Simulation summary

Na3CrF6 (space group P21/c) by r2SCAN+U -> molar heat capacity at constant volume at 50 K 41 J/(mol K), molar heat capacity at constant volume at 100 K 107 J/(mol K), molar heat capacity at constant volume at 200 K 182 J/(mol K), molar heat capacity at constant volume at 298 K 213 J/(mol K), molar heat capacity at constant volume at 600 K 239 J/(mol K), molar heat capacity at constant volume at 1000 K 246 J/(mol K)
V23C6 (space group Fm-3m) by r2SCAN -> molar heat capacity at constant volume at 50 K 58 J/(mol K), molar heat capacity at constant volume at 100 K 244 J/(mol K), molar heat capacity at constant volume at 200 K 487 J/(mol K), molar heat capacity at constant volume at 298 K 592 J/(mol K), molar heat capacity at constant volume at 600 K 684 J/(mol K), molar heat capacity at constant volume at 1000 K 710 J/(mol K)
V5Ge3B (space group P63/mcm) by r2SCAN -> molar heat capacity at constant volume at 50 K 22.5 J/(mol K), molar heat capacity at constant volume at 100 K 90.0 J/(mol K), molar heat capacity at constant volume at 200 K 164.7 J/(mol K), molar heat capacity at constant volume at 298 K 192.6 J/(mol K), molar heat capacity at constant volume at 600 K 215.1 J/(mol K), molar heat capacity at constant volume at 1000 K 221.4 J/(mol K)
Th8HfS17 (space group C2/m) by r2SCAN -> E_above_hull 23 meV per atom, cohesive energy per atom 6.25 eV per atom, DOS(EF) 0.26 per eV per atom, bare Sommerfeld coefficient 15.9 mJ/(mol K²), calculated density 6.79 g/cc, ΔEf with SOC -2.239 eV per atom
amorphous Fe70P18Si7B5 alloy by r2SCAN (remark: a learned potential made the glass) -> vibrational entropy at 300 K 3.21 k_B per atom, zero-point vibrational energy (ZPVE) 44.1 meV per atom
Mg2Cu3Zn (space group R-3m) by r2SCAN -> E_above_hull 0.0 meV per atom, cohesive energy per atom 2.94 eV per atom, DOS(EF) 0.36 per eV per atom, bare Sommerfeld coefficient 5.16 mJ/(mol K²), calculated density 5.84 g/cc
AgSbSe2 (space group R-3m) by r2SCAN -> E_above_hull 31 meV per atom, cohesive energy per atom 2.83 eV per atom, DOS(EF) 0.009 per eV per atom, bare Sommerfeld coefficient 0.08 mJ/(mol K²), calculated density 6.75 g/cc, ΔEf with SOC -0.203 eV per atom [measured: density = 6.6 g/cm³ (rhombohedral); AgSbSe2 (Fm-3m): formation enthalpy = -91 kJ/mol (298 K, EMF)]
Ba3Ta4O12 (space group Im-3m) by r2SCAN, harmonic, at constant volume -> harmonic heat capacity CV at 298 K (r2SCAN) 380 J/(mol K)
D0a MoNi3 by PBEsol+DMFT -> linear specific heat coefficient γ 10.192 mJ/(mol K²)
In2Ni2Te (space group P-6m2) by PBEsol+DMFT -> linear specific heat coefficient γ 11.985 mJ/(mol K²)
CaPd5Sb3 (space group Cmcm) by r2SCAN -> E_above_hull 58 meV per atom, cohesive energy per atom 3.94 eV per atom, DOS(EF) 0.40 per eV per atom, bare Sommerfeld coefficient 8.37 mJ/(mol K²), calculated density 8.24 g/cc, ΔEf with SOC -0.580 eV per atom
Co2PtNi (space group Amm2) by PBEsol+DMFT -> linear specific heat coefficient γ 81.44 mJ/(mol K²)